Computed values

## MgPt2 [Fd-3m]
SCAN+rVV10 results
unit cell volume (Z = 8): 393.1 Å³
volume per atom: 16.38 Å³

## tetragonal LuAsTe [#129]
MACE-MPA-0 (machine-learned potential) results
conventional cell volume (6 atoms): 145.7 Å³
volume per atom: 24.28 Å³

## triclinic BaV2O5(OH) [#1]
r²SCAN+U results
cell volume V: 143.5 Å³
number of formula units Z: 1
volume per atom: 14.35 Å³

## Sn3Si7 [Cm]
r2SCAN results
cell volume: 481.2 Å³
number of formula units Z: 2